Simulation summary

r2SCAN+rVV10 run on BaCaBi3 [Pnna] finished: energy above hull = 12 meV/atom, cohesive energy = 3.27 eV/atom, states at Fermi level = 0.24 per eV per atom, unenhanced Sommerfeld coefficient = 2.85 mJ/(mol K²), density = 7.66 g/cm³, formation energy with spin-orbit coupling = -0.847 eV/atom
PBEsol+DMFT run on Ba2Mg4CoPt [Pm] finished: electronic heat capacity coefficient γ = 21.584 mJ/(mol K²)
DFT (r2SCAN) run on Mg2AuIn [P4/mmm] finished: energy above hull = 20 meV/atom, cohesive energy = 2.69 eV/atom, states at Fermi level = 0.31 per eV per atom, unenhanced Sommerfeld coefficient = 2.88 mJ/(mol K²), density = 7.43 g/cm³, formation energy with spin-orbit coupling = -0.386 eV/atom
DFT (r2SCAN) run on ScTiAl2 [P4/mmm] finished: energy above hull = 25 meV/atom, cohesive energy = 4.41 eV/atom, states at Fermi level = 0.78 per eV per atom, unenhanced Sommerfeld coefficient = 7.32 mJ/(mol K²), density = 3.46 g/cm³